compound & space group & case & functional & result \\
\hline
Hf$_2$Ti$_2$SSe$_7$ & P3m1, #156 & (0001) biaxial strain, ε = +2% & r²SCAN+D3(BJ) & wavenumber of the lowest-lying optical phonon at the Brillouin zone centre (negative if imaginary) 16.34 cm^-1 \\
Na$_4$H$_4$TeS$_3$ & P1, #1 & - & DFT-PBEsol & wavenumber of the lowest-lying optical phonon at the Brillouin zone centre (negative if imaginary) 47.16 cm^-1 \\
ScZrAl & P4/nmm & - & DFT-PBEsol & wavenumber of the lowest-lying optical phonon at the Brillouin zone centre (negative if imaginary) 81.61 cm^-1; phonon-limited basal-plane resistivity at 300 K 32.19 uOhm cm; c-axis electron-phonon resistivity at 300 K 101.4 uOhm cm; electron-phonon coupling parameter 0.325; electron mean free path (EMFP) at 300 K 4.716 nm \\
InAl$_3$BP$_5$ & R3m, #160 & - & PET-OMat-S (machine-learned potential) & wavenumber of the lowest-lying optical phonon at the Brillouin zone centre (negative if imaginary) 49.40 cm^-1 \\